We ran DFT-r2SCAN on Ti2Ru4Ni2Al3Si (space group I4mm, tetragonal) (-3% biaxial strain parallel to (001), zero out-of-plane strain) and found that its density of states within about 0.4 eV of the Fermi level is 0.346 states/eV per atom, its energy relative to the unstrained cell is 42.06 meV/atom and its mean in-plane stress, positive in tension is -17.81 GPa.
When Hf3Cu2Al7 (space group C2/m, monoclinic) is calculated with DFT-HSE06, the density of states within about 0.4 eV of the Fermi level is 0.287 states/eV per atom.
When Ta6WIr5 (space group Cmmm, orthorhombic) is calculated with BEEF-vdW, the density of states within about 0.4 eV of the Fermi level is 0.918 states/eV per atom.
When a neutral Te-on-S antisite (site 3 of 4) in Pt5S4Se3Te3 (space group P3m1) (45-atom cell) is calculated with rVV10, the density of states within about 0.4 eV of the Fermi level is 0.322 states/eV per atom.
We ran DFT-HSE06 on YScAg3 (space group Cmcm, orthorhombic) and found that its density of states within about 0.4 eV of the Fermi level is 0.511 states/eV per atom, its shear modulus (Hill average) is 24.30 GPa, its Young's modulus (Hill average) is 66.05 GPa, its highest zone-centre vibration of the computed cell is 190.2 cm⁻¹, its Poisson's ratio (Hill average) is 0.359 and its longitudinal speed of sound in a polycrystal is 3.916 km/s.
When W2Pt2Se5Te3 (space group P3m1, trigonal) is calculated with DFT-HSE06, the density of states within about 0.4 eV of the Fermi level is 0.247 states/eV per atom.
We ran DFT-r2SCAN on Sc8Ru2ZnCu (space group I4/mmm, tetragonal) and found that its density of states within about 0.4 eV of the Fermi level is 0.926 states/eV per atom.
When Cu_Pd in PdFeTe2 (space group P-3m1, trigonal) (1 in every 9 substituted) is calculated with DFT-PBEsol (remark: doubtful), the density of states within about 0.4 eV of the Fermi level is 0.916 states/eV per atom, the spin polarisation near the Fermi level is -7.37 %, the net spin moment of the cell is 1.257 μB and the largest spin moment on one atom is 1.200 μB.
We ran DFT-r2SCAN on NbVPt3Zn (space group I4/mmm) and found that its density of states within about 0.4 eV of the Fermi level is 0.555 states/eV per atom, its highest zone-centre vibration of the computed cell is 265.2 cm⁻¹ and its energy of mixing from V2Pt3Zn and Nb2Pt3Zn in the P4/mmm structure is 5.806 meV/atom.
When Fe7Rh3PdNi3 (space group P4mm) (on the lattice of Fe7Co3PdNi3) is calculated with HISS, the density of states within about 0.4 eV of the Fermi level is 0.357 states/eV per atom and the spin polarisation near the Fermi level is -41.11 %.
We ran DFT-HSE06 on V substituting for Hf (9-fold site) in Hf2MoPtSi2 (space group Pmn21) (1 in 8) and found that its density of states within about 0.4 eV of the Fermi level is 0.358 states/eV per atom.
When Si substituting for Al (6-fold site) in Y3Pd2Al7 (space group R-3m) (14.3% Si) is calculated with DFT-PBEsol (remark: doubtful: the average over energy may be far from the value at the Fermi level itself, and can even change the other way), the density of states within about 0.4 eV of the Fermi level is 0.440 states/eV per atom.
When TaTiCu3Ga (space group Amm2) is calculated with vdW-DF-C09, the density of states within about 0.4 eV of the Fermi level is 0.918 states/eV per atom.
When Mg_Nb in Nb3Te4 (space group P6_3/m, hexagonal) (1 in every 18 substituted) is calculated with DFT-PBEsol, the density of states within about 0.4 eV of the Fermi level is 0.436 states/eV per atom.
We ran DFT-PBEsol on fluorite-type CuAl2 (space group Fm-3m) and found that its density of states within about 0.4 eV of the Fermi level is 0.282 states/eV per atom.
When Ru_Co (4-fold site) in Co5B2P (space group Fmmm, orthorhombic) (1 in every 20 substituted) is calculated with DFT-r2SCAN, the density of states within about 0.4 eV of the Fermi level is 0.580 states/eV per atom, the spin polarisation near the Fermi level is -35.15 %, the net spin moment of the cell is 20.36 μB and the largest spin moment on one atom is 1.329 μB.
We ran DFT-r2SCAN on Cd substituting for Au in Au (space group I4/mmm) (1 in 36) and found that its density of states within about 0.4 eV of the Fermi level is 0.265 states/eV per atom.
When MoW2S8 (space group P-3m1, trigonal) is calculated with HSE06+D3(BJ), the density of states within about 0.4 eV of the Fermi level is 0.335 states/eV per atom.
We ran DFT (LDA) on V_Si (q = 0) in Cr6InSi (space group Pm-3, cubic) (32-atom supercell) and found that its density of states within about 0.4 eV of the Fermi level is 0.776 states/eV per atom.
When Hf substituting for Sc in ScSi2 (space group C2/c) (1 in 16) is calculated with DFT-r2SCAN, the density of states within about 0.4 eV of the Fermi level is 0.360 states/eV per atom.
We ran DFT-PBEsol on L12 AuAg3 (space group Pm-3m) and found that its density of states within about 0.4 eV of the Fermi level is 0.271 states/eV per atom.
When VSe2 (space group R-3m) is calculated with DFT (LDA), the density of states within about 0.4 eV of the Fermi level is 0.653 states/eV per atom and the largest spin moment on one atom is 0.000 μB.
When Fe5Al6 (space group Immm, orthorhombic) (biaxial ε∥ = -1%, (010) plane) is calculated with DFT-r2SCAN, the density of states within about 0.4 eV of the Fermi level is 0.635 states/eV per atom, the spin polarisation near the Fermi level is -41.89 % and the largest spin moment on one atom is 2.179 μB.
We ran r2SCAN+D3(BJ) on YTa7Se4 (space group Amm2) (middle pair) and found that its density of states within about 0.4 eV of the Fermi level is 0.552 states/eV per atom.
We ran DFT-PBEsol on PtSi2 (space group Cmce, orthorhombic) (cell parameters taken from NiSi2) and found that its density of states within about 0.4 eV of the Fermi level is 0.248 states/eV per atom.
We ran rSCAN on Ni4GeSi (space group P4mm) and found that its density of states within about 0.4 eV of the Fermi level is 0.290 states/eV per atom.
When MgAu6 (space group P4/mmm) is calculated with DFT-r2SCAN, the density of states within about 0.4 eV of the Fermi level is 0.266 states/eV per atom.
We ran MS1 on V3Mo4 (space group R-3, rhombohedral) and found that its density of states within about 0.4 eV of the Fermi level is 0.722 states/eV per atom.
We ran DFT-r2SCAN on Y_Zr in ZrNiGa (space group P-62m, hexagonal) (1 in every 9 substituted) and found that its density of states within about 0.4 eV of the Fermi level is 0.414 states/eV per atom.
When Cu_Co (next to 6 Co and 6 Pd) in Co2Pd3Ni2 (space group R3m, rhombohedral) (dopant: Cu, 12.5%) is calculated with TM, the density of states within about 0.4 eV of the Fermi level is 1.127 states/eV per atom, the spin polarisation near the Fermi level is -64.11 %, the net spin moment of the cell is 21.59 μB and the largest spin moment on one atom is 1.993 μB.
When PdGa (space group Pm-3m, cubic) is calculated with DFT-HSE06, the density of states within about 0.4 eV of the Fermi level is 0.297 states/eV per atom, the shear modulus (Hill average) is 30.52 GPa, the Young's modulus (Hill average) is 85.59 GPa, the elastic constant C11 is 171.5 GPa, the elastic constant C12 is 132.7 GPa and the elastic constant C44 is 41.36 GPa.
When V_Ti (q = 0) (site 2 of 2) in Ti4GaAlN2 (space group P-6m2, hexagonal) (32-atom supercell) is calculated with MS1, the density of states within about 0.4 eV of the Fermi level is 0.374 states/eV per atom.